r2SCAN predicts that Cu2NiS4Sn [P1, #1] has a mean Bader basin volume (Cu) of 13.6 Å³, a mean Bader basin volume (Ni) of 13.0 Å³, a mean Bader basin volume (Sn) of 18.5 Å³ and a mean Bader basin volume (S) of 23.7 Å³. r2SCAN predicts that Ag3Al6Ga [P-3m1, #164] has a mean Bader basin volume (Ag) of 19.7 Å³, a mean Bader basin volume (Ga) of 18.5 Å³ and a mean Bader basin volume (Al) of 14.5 Å³. r2SCAN gives GaPt12Y3 [P4/mmm, #123] a mean Bader basin volume (Y) of 12.1 Å³, a mean Bader basin volume (Pt) of 18.3 Å³ and a mean Bader basin volume (Ga) of 10.5 Å³. r2SCAN gives Au2NiSn2 [I41/amd, #141] a mean Bader basin volume (Ni) of 12.7 Å³, a mean Bader basin volume (Au) of 22.1 Å³ and a mean Bader basin volume (Sn) of 19.6 Å³.